Calculated properties

| Compound | Symmetry | Functional | Remark | Result |
|---|---|---|---|---|
| Cs₃NaU₂Te₆ | C2/m, #12 | r2SCAN+rVV10 | - | partial DOS of U 6d states at E_F per eV and U atom 0.058; partial DOS of U 5f states at E_F per eV and U atom 0.88; partial DOS of Te 5s states at E_F per eV and Te atom 0.004; partial DOS of Te 5p states at E_F per eV and Te atom 0.058 |
| MoSe2 on InSe | - | r2SCAN+rVV10 with HSE06 band edges | this method failed a lab check: barrier for holes | hole barrier from InSe into MoSe₂ -0.820 eV |